Calculated properties

Calculations on Sm2ReO5 (samarium rhenium oxide) (space group P4/n) with DFT-r2SCAN (remark: 4f moments left out) yield a magnetic moment of 0.00 μB per formula unit.
With r²SCAN+rVV10, we obtain for Pd5GeTe2 (space group I4/mmm) a net moment of 0.00 μB/formula unit.